Computed values

We ran DFT-r2SCAN on ordered Ni3Ge0.5Si0.5 [P4/mmm, #123] and found that its hyperbolic window width is 0.00 eV and its average imaginary part of the interband relative permittivity (800–2500 nm) is 38.
We ran DFT-r2SCAN on MgPd2Zn3 [C2/c] and found that its hyperbolic window width is 0.00 eV and its average imaginary part of the interband relative permittivity (800–2500 nm) is 43.
We ran DFT-r2SCAN on YPt2Si2 [Fmmm] and found that its hyperbolic window width is 0.00 eV and its average imaginary part of the interband relative permittivity (800–2500 nm) is 28.
When La3Ni2Ru [P4/mmm, #123] is calculated with DFT-r2SCAN, the hyperbolic window width is 0.00 eV and the average imaginary part of the interband relative permittivity (800–2500 nm) is 40.
We ran r2SCAN+rVV10 on AuInSb2 [P2/m, #10] and found that its hyperbolic window width is 0.00 eV and its average imaginary part of the interband relative permittivity (800–2500 nm) is 66.
When Ag3Al2Zr2 [Cmmm, #65] is calculated with DFT-r2SCAN, the hyperbolic window width is 0.00 eV and the average imaginary part of the interband relative permittivity (800–2500 nm) is 37.
When Ca3Ga3Ni [C2/m, #12] is calculated with DFT-r2SCAN, the hyperbolic window width is 0.00 eV and the average imaginary part of the interband relative permittivity (800–2500 nm) is 28.
When Ca2Ga4InZn3 [P-4m2, #115] is calculated with DFT-r2SCAN, the hyperbolic window width is 0.00 eV and the average imaginary part of the interband relative permittivity (800–2500 nm) is 20.
When AuSc4Se2S [P2/m] is calculated with DFT-r2SCAN, the hyperbolic window width is 0.00 eV and the average imaginary part of the interband relative permittivity (800–2500 nm) is 24.
We ran DFT-r2SCAN on As2SeY3 [P-3m1, #164] and found that its hyperbolic window width is 0.00 eV and its average imaginary part of the interband relative permittivity (800–2500 nm) is 4.1.
We ran DFT-r2SCAN on Ni6Zn6Zr [Immm, #71] and found that its hyperbolic window width is 0.00 eV and its average imaginary part of the interband relative permittivity (800–2500 nm) is 54.
We ran DFT-r2SCAN on CuOSbY [P4/nmm, #129] and found that its hyperbolic window width is 1.49 eV and its average imaginary part of the interband relative permittivity (800–2500 nm) is 6.0.
When Ga7LaZn5 [Imm2, #44] is calculated with DFT-r2SCAN, the hyperbolic window width is 0.00 eV and the average imaginary part of the interband relative permittivity (800–2500 nm) is 94.
When GaMg2Sn2 [Cmc2_1, #36] is calculated with DFT-r2SCAN, the hyperbolic window width is 0.00 eV and the average imaginary part of the interband relative permittivity (800–2500 nm) is 96.
We ran DFT-r2SCAN on CIrPtY2 [P4/mmm, #123] and found that its hyperbolic window width is 0.00 eV and its average imaginary part of the interband relative permittivity (800–2500 nm) is 15.
We ran DFT-r2SCAN on LaSc2Co [P4/mmm] and found that its hyperbolic window width is 0.00 eV and its average imaginary part of the interband relative permittivity (800–2500 nm) is 30.